Calculated properties

1. GaLaI$_4$ (C2/m): r²SCAN+rVV10 unit-cell volume 513.2 Å³, number of formula units Z 2, volume per atom 42.77 Å³
2. Pd$_5$Sr (P6/mmm): PBEsol unit-cell volume 108.4 Å³, number of atoms in the cell 6
3. As3PO2S4 (P21/m): r²SCAN+D4 unit-cell volume (20 atoms) 453.2 Å³
4. Hf2S3Se (P3m1): PBE+D3(BJ) (remark: doubtful) unit-cell volume 133.9 Å³, number of formula units Z 1, volume per atom 22.31 Å³
5. Ni$_7$Nb$_6$ μ phase: r²SCAN+rVV10 unit-cell volume (hexagonal axes, 39 atoms) 528.6 Å³, volume per atom 13.56 Å³
6. Sc5MnPd4 (P4/mmm): r2SCAN unit-cell volume (Z = 1) 181.3 Å³
7. V$_2$CrMgO$_6$ (R3): r2SCAN unit-cell volume (hexagonal axes, 30 atoms) 293.4 Å³
8. In3GaSe4 (Pm): SevenNet-0+D3(BJ) (machine-learned potential) unit-cell volume (8 atoms) 227.0 Å³
9. NiSrGe$_2$ (Cmcm): r2SCAN unit-cell volume 315.8 Å³, number of formula units Z 4
10. HgZnCd$_4$Te$_6$ (P1): PBEsol unit-cell volume 397.6 Å³, number of atoms in the cell 12
11. Sc$_2$S$_3$ (Fddd): GAM unit-cell volume (80 atoms) 1754 Å³
12. 1T-HfSe$_2$: optB88-vdW unit-cell volume (Z = 1) 76.89 Å³
13. tetragonal MoBaO$_4$: r2SCAN unit-cell volume (24 atoms) 401.9 Å³
14. NiAs-type MgPo (P6$_3$/mmc): r²SCAN+rVV10 unit-cell volume (Z = 2) 113.8 Å³
15. SnSc$_4$SiS$_2$ (I$\bar{4}$m2): SevenNet-0 (machine-learned potential) unit-cell volume (16 atoms) 331.7 Å³
16. Na$_4$KBr$_5$ (R$\bar{3}$m): PET-MAD-S 1.6 (machine-learned potential) unit-cell volume (hexagonal axes) 841.2 Å³, number of formula units Z 3, volume per atom 28.04 Å³